Calculated properties

Ca8AsP3I4 (R-3m), I vacancy, site 9d at 0.5 0 0.5 by DD-RSH-CAM → transition level above valence band (+1/0) 1.67 eV, transition level below conduction band (+1/0) 1.08 eV, transition level above valence band (0/-1) 2.55 eV, transition level below conduction band (0/-1) 0.20 eV
ZrTi6Sb6 (P6/mmm) by r2SCAN meta-GGA → quadrupole coupling size (Ti) 29.1 MHz, highest NQR line (Ti) 5.90 MHz
BaYAgSe3 (Cmcm) by r2SCAN+SOC → undoped Seebeck coefficient (900 K) -133 μV/K
La3TiSb5 (P63/mcm) by r2SCAN meta-GGA → plasma energy (a) 2.0 eV, plasma energy (c) 4.5 eV
AgPSe (Cmc21) by r2SCAN meta-GGA → volume 23.0 Å³/atom
Ni3(AsO4)2 (P-1), at 300 K by r2SCAN+U → cubic forces at classical thermal displacements percent of harmonic 15, four phonon percent of heat carrying phonons scattering 13, tunnelling percent of conductivity 8
NaMg(SO4)F·2H2O (P21/m) by r2SCAN meta-GGA → hole mass (along b) 5.4 m_e, hole mass (at 14° from the normal to the ab plane) 12 m_e
KBa2TeO6 (P21/c) by r2SCAN meta-GGA → states at Fermi level with spin-orbit coupling 0.30 per eV per atom
Ca3Ge2P4 (P21/c) by HSE06+SOC → undoped conductivity over relaxation time (best conducting, 900 K) 0.0020 ×10¹⁸ per Ω m s, undoped conductivity over relaxation time (second, 900 K) 0.0013 ×10¹⁸ per Ω m s, undoped conductivity over relaxation time (third, 900 K) 0.0010 ×10¹⁸ per Ω m s
body-centered cubic W(110) on top of orthorhombic La3TaO7(001) by r2SCAN+rVV10 (remark: this method failed a lab check: work of separation) → work of separation 1.83 J/m²
Ru3CoAgAl4 (Fmm2), +1.2% equibiaxial strain in (001) by DFT (PBEsol) → volume 13.8 Å³/atom
Sc2TeSe2 (Immm) by PBEsol, with HSE06's band energies → ambipolar mobility 120 cm²/(V s)